First-principles data

compound	symmetry	method	remark	result
B2 CoFe	-	PET-OMat-S (machine-learned potential)	-	unit cell volume (Z = 1) 22.96 Å³
ZrGeO4	Cmmm	MACE-MPA-0 (machine-learned potential)	-	unit cell volume (Z = 2) 138.4 Å³
tetragonal Pt2As	P4/nmm, No. 129	SevenNet-l3i5 (machine-learned potential)	doubtful: it relaxed to a cell whose proportions differ from the given one's by over 8%	volume of the conventional unit cell 105.8 Å³; number of atoms in the cell 6; volume per atom 17.63 Å³
tetragonal barium tritelluride	P-421m, No. 113	PBEsol	-	unit-cell volume (8 atoms) 266.8 Å³
NbTi3O8	C2/m	PBE	-	unit cell volume (Z = 2) 265.0 Å³
tetragonal TaRhCoHg	I-4m2, No. 119	SevenNet-0 (machine-learned potential)	doubtful: it relaxed to a cell whose proportions differ from the given one's by over 8%	unit cell volume 126.5 Å³; number of formula units Z 2
TaMoCo5Pt	P1	EAM (force field)	-	cell volume (Z = 3) 305.1 Å³
trigonal CaZn2Si4As6	P3, No. 143	r2SCAN	-	cell volume 316.8 Å³; number of atoms in the cell 13; volume per atom 24.37 Å³
monoclinic Sc3Rh2Ge4	C2/m, No. 12	r2SCAN	-	unit-cell volume 315.2 Å³; number of formula units Z 2
beta-InSe	P63/mmc	r²SCAN+rVV10	-	unit-cell volume 235.3 Å³; number of atoms in the cell 8
tetragonal BaFeCu5P2	P4/mmm, No. 123	r²SCAN+rVV10	-	cell volume (9 atoms) 144.5 Å³
hexagonal InGaSSe	P63mc, No. 186	PET-MAD-S 1.6+D3(BJ) (machine-learned potential)	-	unit cell volume 202.7 Å³; number of atoms in the cell 8; volume per atom 25.33 Å³
cubic Cd3Zn	Pm-3m, No. 221	PBE	-	volume of the unit cell 81.86 Å³; number of formula units Z 1
orthorhombic NaMo2S4	Pnnm, No. 58	r2SCAN	-	unit cell volume 270.6 Å³; number of atoms in the cell 14
orthorhombic InGa3P3As	Amm2, No. 38	PBEsol	-	unit cell volume 352.1 Å³; number of formula units Z 2; volume per atom 22.01 Å³
monoclinic CrMo2Rh6Pt3	C2/m, No. 12	PBEsol	-	volume of the conventional unit cell 336.6 Å³; number of atoms in the cell 24
L21 ScAg2In	-	r2SCAN	-	unit cell volume (16 atoms) 306.1 Å³
orthorhombic CuMn2Cr2O8	Imm2, No. 44	r2SCAN	-	conventional cell volume 276.4 Å³; number of formula units Z 2
AuAg	Pm-3m	HSE06	-	unit cell volume 35.51 Å³; number of atoms in the cell 2
IrNi11	P-62m	BEEF-vdW	-	cell volume V (Z = 1) 137.6 Å³; volume per atom 11.47 Å³
rhombohedral Lu2AsBi	R-3m, No. 166	PBEsol	-	unit cell volume (hexagonal axes, Z = 3) 303.3 Å³
TiTaSe	P4/nmm	vdW-DF-cx	-	unit cell volume 107.5 Å³; number of formula units Z 2
rhombohedral TiVO3	R3c, No. 161	r²SCAN+U	-	cell volume (hexagonal axes, 30 atoms) 312.0 Å³
FeBiO3	Pm-3m	PBEsol	-	unit cell volume 54.68 Å³; number of atoms in the cell 5; volume per atom 10.94 Å³